DFT results

Crystal	Symmetry	Functional	Result
Fr2SnCl4	I4/mmm	HISS	unit cell volume (14 atoms) 547.8 Å³
double perovskite Ba2CdWO6	Fm-3m	vdW-DF3-opt2	cell volume V 589.4 Å³; number of formula units Z 4
PtAl4	R-3m	HISS	unit cell volume (hexagonal axes, Z = 3) 235.5 Å³; volume per atom 15.70 Å³
Sn3PbTe4	Pm-3m	PBEsol	unit-cell volume 252.1 Å³; number of atoms in the cell 8
cubic perovskite strontium metagermanate	-	revTPSS	unit cell volume 56.73 Å³; number of atoms in the cell 5
Be3CdS2Se2	R3m	SevenNet-l3i5 (machine-learned potential)	unit cell volume (hexagonal axes, 24 atoms) 436.9 Å³
MgZnSi2N4	I-4	r²SCAN	unit cell volume 166.2 Å³; number of formula units Z 2
NbAu4	C2/m	r²SCAN	conventional cell volume (10 atoms) 174.0 Å³
GeSeS	I212121	r²SCAN	unit cell volume 315.4 Å³; number of atoms in the cell 12
MgCd2ZnTeS3	P1	PET-OMat-S (machine-learned potential)	unit-cell volume 208.4 Å³; number of formula units Z 1
Hf3Pt2NiSi3	P3m1	PET-OMat-S (machine-learned potential)	cell volume V 161.6 Å³; number of formula units Z 1
Y5PtGa2	Pbam	r²SCAN	cell volume 410.6 Å³; number of atoms in the cell 16